Calculations on La2S3 (space group Pnma) with r2SCAN+rVV10 yield a B/G ratio of 2.00, a longitudinal sound velocity of 5.02 km/s, a shear sound velocity of 2.75 km/s, a Debye sound velocity vD of 3.07 km/s, a Debye temperature θD of 312 K and a lower limit of lattice thermal conductivity of 0.68 W/(m K). Measurements on it find a Debye temperature of 317 K (α).
Calculations on Ca₄Ru₂O₉ (space group P2₁/c, no. 14) with r²SCAN yield a B/G ratio of 2.03, a longitudinal sound velocity of 7.21 km/s, a shear sound velocity of 3.94 km/s, a Debye sound velocity vD of 4.39 km/s, a Debye temperature θD of 567 K and a lower limit of lattice thermal conductivity of 1.6 W/(m K).